* RuCdF6 (R-3): DFT-LDA cell volume (hexagonal axes, 24 atoms) 290.1 Å³
* BaTiSi3O9 (P-6c2): GGA-PBEsol cell volume V (28 atoms) 373.8 Å³
* Pt2SnSe6 (P-3m1): rVV10 unit-cell volume (9 atoms) 210.8 Å³
* YSc2S (R-3m): SevenNet-l3i5 (machine-learned potential) unit cell volume (hexagonal axes, 12 atoms) 287.5 Å³
* Ni2CuSn (F-43m): PET-OMat-S (machine-learned potential) unit cell volume (16 atoms) 214.2 Å³
* FeCo16NiS16 (P4/mmm): r²SCAN volume of the unit cell 463.1 Å³, number of atoms in the cell 34
* Li3Sb (Fm-3m): r²SCAN cell volume V (Z = 4) 278.7 Å³
* Y4LaN5 (R-3m): GGA-PBE conventional cell volume (hexagonal axes) 464.8 Å³, number of formula units Z 3
* hexagonal Pd2Ge: r²SCAN conventional cell volume (Z = 3) 136.5 Å³, volume per atom 15.17 Å³
* NiCo4Si10 (Immm): PET-OMat-S (machine-learned potential) unit cell volume 385.2 Å³, number of formula units Z 2
* Ga2Ge3Bi5 (P1): r²SCAN+rVV10 volume of the conventional unit cell 2493 Å³, number of formula units Z 8
* MoSn3Se8 (P-6m2): rVV10 conventional cell volume (Z = 1) 298.6 Å³
* FeSr2BaO5 (Immm): r²SCAN unit-cell volume 266.0 Å³, number of formula units Z 2
* Sc2Bi2Sb2S9 (Cm): PET-OMAD-S+D3(BJ) (machine-learned potential) volume of the conventional unit cell 661.7 Å³, number of formula units Z 2
* TiTa3 (P4/mmm): GGA-PBEsol conventional cell volume 69.23 Å³, number of atoms in the cell 4, volume per atom 17.31 Å³
* ScAl4Sb5 (I-4): r²SCAN volume of the conventional unit cell (Z = 2) 615.5 Å³
* ZnAsP (P21): HSE cell volume (6 atoms) 135.7 Å³
* LuLiS2 (I41/amd): r²SCAN unit cell volume 310.9 Å³, number of atoms in the cell 16
* Pt2SSe3 (Cm): DFT-LDA unit cell volume 229.6 Å³, number of formula units Z 2, volume per atom 19.14 Å³
* Mn2NbS6 (C2/m): r²SCAN+rVV10 volume of the unit cell (18 atoms) 333.6 Å³
* RuHf2N3 (P-3m1): SevenNet-l3i5 (machine-learned potential) conventional cell volume (Z = 2) 135.5 Å³
* Hf2AlO3 (P-1): r²SCAN unit cell volume (Z = 12) 945.4 Å³
* HgKBr3 (Pm-3m): PET-OMAD-S (machine-learned potential) cell volume V (Z = 1) 165.9 Å³
* HfNi3Si2 (C2/m): r²SCAN cell volume (Z = 6) 461.2 Å³